Simulation summary

| Crystal | Space group | System | Method | Remark | Result |
|---|---|---|---|---|---|
| trigonal La4Ag3Ga2 | P-3m1, trigonal | - | r2SCAN | - | imaginary part of the dielectric constant due to interband transitions at 0.5 eV 77; imaginary part of the dielectric constant due to interband transitions at 0.75 eV 53; imaginary part of the dielectric constant due to interband transitions at 1 eV 34; imaginary part of the dielectric constant due to interband transitions at 1.25 eV 31; imaginary part of the dielectric constant due to interband transitions at 1.5 eV 25; imaginary part of the dielectric constant due to interband transitions at 2 eV 21 |
| rhombohedral HfGeS2 | R-3m, rhombohedral | - | HSE06 | without LO-TO splitting | ω_max(Γ) 359 cm-1 |
| trigonal HfMnSb2 | P-3m1, trigonal | - | r2SCAN | - | D(EF) with spin-orbit interaction 0.35 per eV per atom |
| hexagonal Nb5N6 | P6_3/mcm, hexagonal | Nb 3d core-level photoemission, reference: niobium, in space group 229 | r2SCAN | - | binding energy EB (EF = 0) 204.52 eV; shift in binding energy 2.22 eV; initial-state contribution to the core-level shift 2.18 eV; BE shift due to core-hole screening 0.04 eV |
| Cu2Cd0.25Mg0.75SiSe4 | Pmn2_1, orthorhombic | randomly mixed alloy | HSE06 | - | calculated energy gap 1.95 eV |
| Ag6SiO4(SO4) | I41/amd | Si 2p core level, reference: silicon, in space group 227 | r2SCAN | - | binding energy relative to the valence band maximum 100.12 eV; shift in binding energy 1.33 eV; initial-state contribution to the core-level shift 0.04 eV; BE shift due to core-hole screening 1.29 eV |
| Mg4PdPt5 | Pmmm | - | r2SCAN | metallic, and in good metals electrons carry most of the heat | Pugh's ratio B/G 2.43; longitudinal speed of sound 4.32 km s⁻¹; shear wave velocity 2.22 km s⁻¹; mean acoustic wave velocity 2.49 km s⁻¹; θ_Debye 298 K; minimum lattice thermal conductivity κ_min 0.79 W m⁻¹ K⁻¹ |
| monoclinic Zr2Ta3Ga4 | P2_1/c, monoclinic | - | r2SCAN | - | calculated E_gap with SO coupling 0.00 eV |
| hexagonal Ti2RuAl3 | P6_3/mmc, hexagonal | - | r2SCAN | - | DOS(EF) 0.62 per eV per atom |
| hexagonal Ti6GaAl | P-6m2, hexagonal | - | r2SCAN | - | ΔHf -0.32 eV per atom |
| triclinic C10H5ClF2N2OS | P-1, triclinic | - | r2SCAN+rVV10 | - | splitting of the top two valence bands 0.36 eV |
| wurtzite AlN | - | hydrogen in an interstitial position next to hydrogen in an interstitial position | r2SCAN | - | transition level (2+/0) above Ev 1.66 eV; transition level (0/2-) above Ev 3.61 eV |
| Hf3TiC4 | Pm-3m | - | r2SCAN | - | calculated density 10.95 g/cc; energy relative to competing phases 47 meV/atom; cohesive energy Ec 7.79 eV per atom; Fermi-level density of states 0.12 per eV per atom |
| orthorhombic Si2ON2 | Cmc2_1, orthorhombic | arsenic on the silicon site, in the growth that favours it most | r2SCAN with HSE06 band edges | further charges may be stable | midgap formation energy 4.40 eV |
| tetragonal GeSi4O2S4 | I-4m2, tetragonal | carriers: both | a model fitted to full electron-phonon transport (PBEsol, on bands fitted to HSE06's) | - | n-type PF_max (averaged over directions, model fitted to full electron-phonon matrix elements) 6.9 μW/(cm K²); peak directionally averaged thermoelectric power factor for holes, predicted by a model fit to full matrix elements 5.5 μW/(cm K²) |
| monoclinic UCl2F2 | C2/m, monoclinic | - | r2SCAN+rVV10 | - | in-plane conduction-band effective mass 19 m₀; DOS effective mass md* of the conduction band 17 m₀; CB effective density of states at 300 K 1.8e+21 per cm³; ΔE to next CB (same spin) 0.01 eV; spin splitting between the conduction band edges 0.61 eV; hole effective mass mh* 21 m₀ |